r2SCAN+rVV10 gives Al and Ga on each other's sites in GaAlSb2 (R3m) (charge: 0) an energy to exchange two nearby atoms of 0.00 eV.

r²SCAN gives Re3Pb on amorphous ZrO2 (remark: a learned potential made the glass; this method failed a lab check: effective work function on HfO₂) an effective work function of 4.45 eV.

r²SCAN gives the Sc-Co-Al compound Sc6CoAl3 (P2_1/m) an electrons per atom (filled shells, Sc 3d) of 1.9, a band centre from the Fermi level (filled shells, Sc 3d) of -1.42 eV, an electrons per atom (filled shells, Co 3d) of 7.8, a band centre from the Fermi level (filled shells, Co 3d) of -2.09 eV, an electrons per atom (filled shells, Al 3p) of 2.6 and a band centre from the Fermi level (filled shells, Al 3p) of -2.24 eV.

r2SCAN+rVV10 gives C15H13NO3 (P-1) an energy above hull of 206 meV/atom, a cohesive energy of 5.16 eV/atom and a density of 1.49 g/cm³.

r²SCAN gives the (0001) surface of lanthanum tantalum germanide LaTaGe3 (P6_3/mmc) (Ta termination above LaGe3 and, on the other side, LaGe3 termination above Ta) a mean surface energy of 1.40 J/m² and a mean tensile surface stress averaged over directions of 0.6 N/m.

r²SCAN predicts that Ba3Zn2(BO3)3F (Pnma) (remark: has imaginary modes) has a most imaginary phonon frequency of -19 cm-1, a highest phonon frequency of 1375 cm-1 and a highest longitudinal phonon frequency at gamma of 1375 cm-1.

HSE06 gives KMo3O6(PO4)2 (P21/m) a theoretical band gap of 2.1 eV.

r2SCAN + SOC predicts that the Fe-Pt-Cu compound FePt2Cu2 (C2/m) has a magnetic anisotropy constant of 2.09 MJ/m³, a magnetic anisotropy energy of 0.87 meV per magnetic atom, a magnetic anisotropy field of 7.9 T, a magnetic hardness parameter of 2.44, a bound on the energy product of 88 kJ/m³ and a spin magnetisation of 0.66 T.

PBEsol + SOC predicts that the K-Au compound KAu5 (P6/mmm) has a resistivity rise at 300 K of 0.34 % per K, a resistivity at 77 K of 2.4 μΩ cm, a resistivity of 8nm wire along best of three axes at 300 K of 21 μΩ cm, a current weighted mean free path at 300 K of 19 nm, a Drude lifetime at 300 K of 18 fs and an electronic thermal conductivity by Wiedemann Franz at 300 K of 69 W/(m K).

r2SCAN with hybrid band edges predicts that the a-Be0.7La0.3O1.15/GaN interface (remark: a learned potential made the glass; this method failed a lab check: barrier for electrons) has an electron barrier of 2.106 eV.

PBEsol predicts that SrPd2SiAs (I4mm) has an elastic constant C33 of 160.9 GPa, an elastic constant C44 of 52.74 GPa, a Poisson's ratio (Hill average) of 0.311, a longitudinal speed of sound in a polycrystal of 4.717 km/s, a transverse speed of sound in a polycrystal of 2.471 km/s and an elastic Debye temperature of 310.9 K.

Meep, on r2SCAN+D4 predicts that Hf2Zr2C3Cl2 (R-3m) has a wire-grid extinction ratio at 193 nm of 38.1 dB and a wire-grid transmittance at 193 nm of 27 %.